First-principles data

| compound | space group | theory | result | expt. |
|---|---|---|---|---|
| orthorhombic calcium zirconate | Cmcm | DFT (r2SCAN) | distance to the convex hull 35 meV per atom; cohesive energy E_c 6.82 eV/atom; density 4.55 g/cc | CaZrO3 (perovskite type, Pnma): density = 4.621 g/cm³ (X-ray cell volume) |
| monoclinic C4H3N2O3PZn | P21/c | r2SCAN+rVV10 | distance to the convex hull 222 meV per atom; cohesive energy E_c 5.06 eV/atom; density 2.53 g/cc | - |
| cubic Li10B14O25Br2 | F23 | DFT (r2SCAN) | distance to the convex hull 0.0 meV per atom; cohesive energy E_c 5.98 eV/atom; density 2.89 g/cc | - |
| tetragonal K2NaNbSe4 | I-42m | r2SCAN+rVV10 | distance to the convex hull 17 meV per atom; cohesive energy E_c 3.81 eV/atom; density 3.65 g/cc | - |
| monoclinic Cs2Hg2UBr6 | C2/m | r2SCAN+rVV10 | distance to the convex hull 131 meV per atom; cohesive energy E_c 3.07 eV/atom; density 5.43 g/cc; energy of formation including the spin-orbit interaction -1.419 eV/atom | - |
| triclinic BaIr2F12 | P-1 | r2SCAN+rVV10 | distance to the convex hull 0.0 meV per atom; cohesive energy E_c 4.11 eV/atom; density 6.11 g/cc; energy of formation including the spin-orbit interaction -2.258 eV/atom | - |
| rhombohedral Sr2Eu(PO4)2 | R-3m | DFT (r2SCAN) | distance to the convex hull 12 meV per atom; cohesive energy E_c 5.84 eV/atom; density 5.16 g/cc | - |
| monoclinic K3Ta2AsSe11 | Cc | r2SCAN+rVV10 | distance to the convex hull 0.0 meV per atom; cohesive energy E_c 3.92 eV/atom; density 5.04 g/cc; energy of formation including the spin-orbit interaction -0.842 eV/atom | - |